DFT results

formula	symmetry	system	functional	remark	Seebeck coefficient at 900 K (doping 1e+18 per cm³) [μV/K]	Seebeck coefficient at 900 K (doping 1e+19 per cm³) [μV/K]	Seebeck coefficient at 900 K (doping 1e+20 per cm³) [μV/K]	Seebeck coefficient at 900 K (doping 1e+21 per cm³) [μV/K]
ZnC4O4·2H2O	C2/c	mobile electrons	HSE06 + SOC	The electrons are so heavy that they may hop rather than move in bands, which the calculation assumes	-846	-648	-449	-248
Sr2HfS4	Pbam	free holes	r2SCAN + SOC	-	659	462	272	118